compound	space group	functional	result
HgThF6	P-6m2	r2SCAN	density 8.65 g/cm³; energy above competing phases 76 meV/atom; cohesive energy 4.76 eV/atom
Tl3TaS4	P-43m	r2SCAN	density 3.36 g/cm³; energy above competing phases 91 meV/atom; cohesive energy 3.98 eV/atom
PbZnS2	Cm	rev-vdW-DF2	density 5.664 g/cm³; mean distance to the nearest neighbour 2.432 Å; lattice constant a 12.99 Å; lattice constant b 3.785 Å; lattice constant c 4.019 Å; β of the conventional cell 92.53 °
LiMgPdSn	F-43m	r2SCAN	density 6.32 g/cm³; energy above competing phases -35 meV/atom; cohesive energy 3.26 eV/atom; states at Fermi level 0.26 per eV per atom
CaCuScS3	Cmcm	r2SCAN	density 3.58 g/cm³; energy above competing phases 2 meV/atom; cohesive energy 4.96 eV/atom
ZrMoP2	Imm2	r2SCAN	density 6.31 g/cm³; energy above competing phases 115 meV/atom; cohesive energy 5.54 eV/atom; states at Fermi level 0.17 per eV per atom
K2Zn2W3O12	R3	r2SCAN	density 5.20 g/cm³; cohesive energy 5.47 eV/atom
Tl2Cd3Se4	Ibam	r2SCAN+rVV10	density 6.92 g/cm³; energy above competing phases 52 meV/atom; cohesive energy 2.74 eV/atom